Computed values

When the Mo6WNb3 (001) surface in #11 is calculated with r2SCAN meta-GGA, the surface energy is 3.19 J/m².

We ran r2SCAN meta-GGA on the Y2Ge2O7 (01-1) surface in #2 and found that its surface energy is 1.01 J/m².